* SrOsF₆ in R-3m, No. 166: HSE06 (remark: another spin order may be lower) total magnetic moment 2.0 μB per formula unit
* Y2ZnNiSe5 in C2/m: r2SCAN+rVV10 total magnetic moment 0.00 μB per formula unit